Calculated properties

Compound	Symmetry	Theory	Remark	Result
cubic Mn3Ni9Ga3Al	Pm-3m	r2SCAN	-	logarithmic derivative of the magnetic moment with respect to volume 0.86; bulk modulus (K) 170 GPa
tetragonal AgAu6	P4/mmm	r2SCAN	-	enthalpy of formation 0.02 eV/atom
tetragonal Ta2RuRh	I4/mmm	r2SCAN	-	mean Bader basin volume V_Bader of Ta 13.7 Å³; mean Bader basin volume V_Bader of Ru 18.0 Å³; mean Bader basin volume V_Bader of Rh 17.6 Å³
Rb3LiTl2I6	C2/m	r2SCAN+rVV10	-	occupied I 5p band centre relative to the VBM -1.20 eV
tetragonal Eu2Be2GeO7	P-421m	r2SCAN	-	magnitude of the Ge quadrupole coupling constant 4.91 MHz; highest ν_NQR(Ge) 0.814 MHz
orthorhombic SrScF5	Immm	r2SCAN	-	G-modulus 26.2 GPa; Young modulus 69.6 GPa; transverse contraction ratio 0.33; crystal density 3.09 g/cm^3; bulk modulus (K) 64.9 GPa; universal anisotropy 8.3
KAgGeCl6	F-43m	PBEsol	-	cell volume per atom 23.3 A^3/atom
tetragonal Au2AgAl	P4/mmm	HSE06	doubtful: it includes the strain energy of another functional's geometry	enthalpy of formation -0.25 eV/atom
monoclinic Sc2Zr4Ge3C3	C2/c	r2SCAN	-	Sc 3d contribution to N(E_F) in states per eV per Sc atom 0.32; Zr 4d contribution to N(E_F) in states per eV per Zr atom 0.45; Ge 4s contribution to N(E_F) in states per eV per Ge atom 0.009; Ge 4p contribution to N(E_F) in states per eV per Ge atom 0.11; C 2p contribution to N(E_F) in states per eV per C atom 0.045
LaAlO3(10-14) [R-3c] covered by Nb3Te4(10-10) [P63/m]	-	r2SCAN+rVV10 with HSE06 band edges	this method failed a lab check: a barrier's change between two metals on one substrate	n-type Schottky barrier 1.09 eV; p-type Schottky barrier 4.16 eV
V2GaC MAX phase	-	LDA	-	mean density of states in a window of roughly ±0.4 eV centred on E_F 0.575 states/eV per atom
tetragonal SrMnSn	P4/nmm	r2SCAN	-	mean Bader basin volume V_Bader of Sr 21.9 Å³; mean Bader basin volume V_Bader of Mn 18.2 Å³; mean Bader basin volume V_Bader of Sn 44.1 Å³